DFT results

PBEsol on HSE06 bands + spin-orbit coupling gives holes in luzonite-type Ga$_{3}$InP$_{4}$ (No. 215) a drift mobility at 300 K of 210 cm²/(V s), a weighted mobility at 300 K of 190 cm²/(V s), a diffusion coefficient at 300 K of 5.4 cm²/s, a momentum relaxation time at 300 K of 66 fs, an acoustic branches share of resistance to nearest 5 percent of 25 and a conductivity mass at 300 K of 0.55 m_e.
PBEsol on HSE06 bands + spin-orbit coupling gives CB electrons in monoclinic CuBSeS (No. 9) a drift mobility at 300 K of 740 cm²/(V s), a weighted mobility at 300 K of 200 cm²/(V s), a diffusion coefficient at 300 K of 19 cm²/s, a momentum relaxation time at 300 K of 170 fs, an acoustic branches share of resistance to nearest 5 percent of 30 and a conductivity mass at 300 K of 0.42 m_e.